First-principles data

ZnCrO(AsO4) (space group Pnma)
functional: r2SCAN+U
magnetic moment per atom: 0.38 μ_B/atom

Sr$_3$Ca$_2$Bi$_3$ (space group P6$_3$/mcm, #193)
functional: r2SCAN+rVV10
G-modulus: 23.9 GPa
Young's modulus: 57.9 GPa
Poisson's ratio σ: 0.21
ρ$_{calc}$: 5.71 g/cm³
bulk modulus −V(∂P/∂V): 32.6 GPa
universal elastic anisotropy (A$_U$): 0.29

Sr$_3$Sc$_3$Sb$_4$ (space group C2/m, #12)
functional: DFT (r2SCAN)
remark: the magnetic order is undecided
highest magnetic moment on any atom: 0.64 μB
magnetic polarization J: 0.11 T
magnitude of the spin polarisation P at the Fermi energy: 63 %
ferromagnetic stabilization energy relative to the lowest competing magnetic order: 0.0 meV per magnetic atom

TiPtAl (space group P-62m, #189)
functional: DFT (r2SCAN)
reflectivity for light of wavelength 450 nm: 56 %
reflectivity for light of wavelength 550 nm: 56 %
reflectivity for light of wavelength 633 nm: 57 %
reflectivity for light of wavelength 650 nm: 58 %